Computed values

When trigonal Zr2ScCN2 (P-3m1) is calculated with r2SCAN, the total spin moment per formula unit is 0.00 μB.
We ran r2SCAN+U on Mo2SbO6 (P42/mnm) and found that its total magnetic moment per formula unit is 0.00 Bohr magnetons.
When BaPbTi2O6 (I4mm) is calculated with r2SCAN, the net magnetic moment is 0.00 μB per formula unit.
When tetragonal PbLi2Na4O5 (I4mm) is calculated with r2SCAN+rVV10, the magnetic moment is 0.00 μB/formula unit.